Computed values

| formula | symmetry | functional | result |
|---|---|---|---|
| BrI2NaSr | #11 | r2SCAN+rVV10 | b-axis hole effective mass 1.7 m_e; mh* normal to the bc plane 2.0 m_e; hole effective mass along the c axis 31 m_e |
| C6H14ClNO5 | #4 | r2SCAN+rVV10 | effective hole mass 10° away from the [10−1] direction 12 m_e; effective hole mass 4° away from the [101] direction 16 m_e; b-axis hole effective mass 40 m_e |
| lanthanum hafnium niobium oxide LaHfNbO6 | #163 | r²SCAN | mh* (ab plane) 2.6 m_e; hole effective mass along the c axis 1.8 m_e |
| CdSn2F6·6H2O | #2 | r2SCAN+rVV10 | mh* (10° from b) 3.0 m_e; hole effective mass at 18° from the a* axis 7.2 m_e; hole effective mass at 22 degrees from the direction perpendicular to the ab plane 15 m_e |
| CdCl6GeSr | #102 | r2SCAN+rVV10 | mh* (ab plane) 1.4 m_e; hole effective mass along the c axis 46 m_e |
| strontium nickel fluoride Sr2NiF6 | #136 | r2SCAN+U | mh* (ab plane) 29 m_e |
| La2O2S | #194 | r²SCAN | mh* (ab plane) 1.5 m_e; hole effective mass along the c axis 3.7 m_e |
| rubidium potassium cadmium oxide RbKCdO2 | #107 | r²SCAN | mh* (ab plane) 2.6 m_e; hole effective mass along the c axis 7.3 m_e |